Formula & Space group & Theory & Result \\
\hline
Y2Ni5Cu5 & Pmmm & r²SCAN & cell volume (Z = 1) 165.4 Å³ \\
Ti2HfN3 & Immm & r²SCAN+D3(BJ)-ATM & cell volume 122.6 Å³; number of formula units Z 2 \\